Formula & Space group & Functional & Result \\
\hline
cubic Bi$_4$Ce$_3$Pd$_3$ & No. 220 & PBE+D3 & volume of the conventional unit cell 975.6 Å³; number of formula units Z 4 \\
trigonal CaP$_2$Zn$_2$ & No. 164 & r2SCAN-L & volume of the conventional unit cell (5 atoms) 94.65 Å³ \\
wurtzite aluminum nitride & No. 186 & WC & volume of the conventional unit cell (Z = 2) 42.15 Å³ \\
orthorhombic H$_2$O$_4$U & No. 64 & r2SCAN & volume of the conventional unit cell (28 atoms) 300.9 Å³ \\
Hg3Se2F2 & I213 & r2SCAN & volume of the conventional unit cell (28 atoms) 603.1 Å³; volume per atom 21.54 Å³ \\
tetragonal O$_6$SnSr$_2$Ti & No. 87 & PET-MAD-S 1.6+D3(BJ) (machine-learned potential) & volume of the conventional unit cell (20 atoms) 249.6 Å³ \\
B1 scandium arsenide & - & r2SCAN-L & volume of the conventional unit cell (Z = 4) 163.7 Å³; volume per atom 20.46 Å³ \\
monoclinic Hg$_2$Mn$_3$O$_8$ & No. 12 & WC & volume of the conventional unit cell 297.5 Å³; number of formula units Z 2 \\
antiperovskite AlCLu$_3$ & - & PBEsol & volume of the conventional unit cell (5 atoms) 103.0 Å³ \\
tetragonal C$_2$CsCu & No. 123 & r2SCAN & volume of the conventional unit cell 112.9 Å³; number of formula units Z 1; volume per atom 28.23 Å³ \\
rhombohedral In$_3$Se$_4$ & No. 166 & vdW-DF3-opt2 & volume of the conventional unit cell (hexagonal axes) 531.3 Å³; number of formula units Z 3 \\
tetragonal AlHf$_2$ & No. 140 & SevenNet-l3i5 (machine-learned potential) & volume of the conventional unit cell (12 atoms) 245.2 Å³ \\